First-principles data

AlFeIr2 (P4/mmm) by r2SCAN -> energy above hull 29 meV/atom, cohesive energy 6.23 eV/atom, states at Fermi level 0.27 per eV per atom, unenhanced Sommerfeld coefficient 2.56 mJ/(mol K²), density 14.36 g/cm³, formation energy with spin-orbit coupling -0.583 eV/atom
Ga6HfNb (P4/mmm) by r2SCAN -> energy above hull 0.0 meV/atom, cohesive energy 4.11 eV/atom, states at Fermi level 0.16 per eV per atom, unenhanced Sommerfeld coefficient 3.04 mJ/(mol K²), density 8.84 g/cm³, formation energy with spin-orbit coupling -0.381 eV/atom